First-principles data

We ran r²SCAN on monoclinic CoIrGe2 (P21/m, No. 11) and found that its ΔHf is -0.21 eV/atom.
We ran r²SCAN on tetragonal ThIrSi (I41md, No. 109) and found that its ρ is 11.93 g/cm³, its E_hull (compound itself excluded from the hull) is 11 meV per atom, its E_coh is 7.00 eV/atom and its D(EF) is 0.76 per eV per atom.
We ran r²SCAN on tetragonal Rb2KCdF5 (P4/mmm, No. 123) and found that its ΔHf is -2.77 eV/atom.
We ran r²SCAN+rVV10 on orthorhombic Au2InGaSe4 (I222, No. 23) and found that its ΔHf is -0.45 eV/atom.
When tetragonal Rb2ReI6 (I4/m, No. 87) is calculated with r²SCAN+rVV10, the maximum local magnetic moment is 2.12 Bohr magnetons, the magnetic polarization J is 0.00 T and the min(E_non-FM) − EFM is -16 meV per magnetic atom.
When rhombohedral CdGeN2 (R3m, No. 160) is calculated with rSCAN, the near-Fermi-level density of states (DOS, window half-width ≈ 0.2 eV) is 0.121 states/eV per atom.
We ran GGA-PBE on monoclinic CaSc3ZrSi5 (P21/m, No. 11) and found that its ρ is 3.57 g/cm³, its E_coh is 5.06 eV/atom and its D(EF) is 0.56 per eV per atom.
When tetragonal La2NiO4 (I4/mmm, No. 139) (double counting: following, kelvin: 600) is calculated with PBEsol+DMFT at 600 K, the magnetic-ion share of the DMFT DOS at the gap edge where that share is smaller (0 if gapless or if a wide band sets the gap) is 0.0 %.